DFT results

SnLa<sub>2</sub>Ge (space group P2<sub>1</sub>/m); r²SCAN; bulk modulus B<sub>0</sub> 63 GPa